First-principles data

* Ir2Mg2RuY3Zn (No. 38): r2SCAN meta-GGA ρλ figure of merit along the worst transport axis 35.5 ×10⁻¹⁶ Ω m²
* Au3MnZn (No. 11): r2SCAN meta-GGA ρλ figure of merit along the worst transport axis 25.1 ×10⁻¹⁶ Ω m²
* Ga2Pu (No. 191): r2SCAN meta-GGA ρλ figure of merit along the worst transport axis 17.8 ×10⁻¹⁶ Ω m², current spin polarization 13 %
* delafossite CuEuO2: r2SCAN+U ρλ figure of merit along the worst transport axis 342 ×10⁻¹⁶ Ω m², current spin polarization 100 %
* Co6Mo2P3 (No. 59): r2SCAN meta-GGA ρλ figure of merit along the worst transport axis 38.0 ×10⁻¹⁶ Ω m², current spin polarization 4 %
* Ca6GaZn2 (No. 71): r2SCAN meta-GGA ρλ figure of merit along the worst transport axis 38.0 ×10⁻¹⁶ Ω m², current spin polarization 18 %
* Ga2HfIr (No. 63): r2SCAN meta-GGA ρλ figure of merit along the worst transport axis 25.4 ×10⁻¹⁶ Ω m²
* BaGa6La2 (No. 191): r2SCAN meta-GGA ρλ figure of merit along the worst transport axis 25.8 ×10⁻¹⁶ Ω m²
* BaMg6Sn6 (No. 71): r2SCAN meta-GGA ρλ figure of merit along the worst transport axis 33.4 ×10⁻¹⁶ Ω m²
* Al2AuMg (No. 63): r2SCAN meta-GGA ρλ figure of merit along the worst transport axis 18.6 ×10⁻¹⁶ Ω m²
* Co8MgSc3 (No. 160): r2SCAN meta-GGA ρλ figure of merit along the worst transport axis 17.6 ×10⁻¹⁶ Ω m², current spin polarization 51 %